First-principles data

DFT (r2SCAN) gives monoclinic Na5O5Ta [No. 15] a rms displacement along one axis at 298 K (Na) of 0.110 Å, a rms displacement along one axis at 298 K (Ta) of 0.072 Å and a rms displacement along one axis at 298 K (O) of 0.100 Å. r2SCAN+U gives Mg2Mn3O8 [R3m] a magnetisation of 0.75 T. DFT (r2SCAN) gives FeCo3P4 [Pm] a plasma frequency of 3.01 eV, a rms Fermi velocity of 3.39 ×10⁵ m/s, a resistivity times mean free path of 22.4 ×10⁻¹⁶ Ω m², a lowest plasma frequency of 2.48 eV, a highest plasma frequency of 3.73 eV and a resistivity times mean free path along best axis of 15.3 ×10⁻¹⁶ Ω m². DFT (r2SCAN) predicts that orthorhombic Ir3RuTi4 [No. 69] has a reflectance (450 nm) of 56 %, a reflectance (550 nm) of 54 %, a reflectance (633 nm) of 50 % and a reflectance (650 nm) of 50 %. r2SCAN with HSE06's shift predicts that a-(In2O3)0.726(Ga2O3)0.16(SnO2)0.113 (remark: a learned potential made the glass) has a refractive index at 633 nm of 2.107. r2SCAN+rVV10 predicts that tetragonal Br5Fr2In [No. 107] has an electron mass (in the ab plane) of 0.45 m_e and an electron mass (along c) of 0.65 m_e. PET-OMAD-S (machine-learned potential) gives neutral Al on the Zr site in rhombohedral AlNZr2 [No. 166] (52 atoms per supercell, pure elements as reference) a defect formation energy of 2.2 eV. DFT (r2SCAN) gives rhombohedral C3Hf4MoN2 [No. 166] a calculated band gap of 0.0 eV.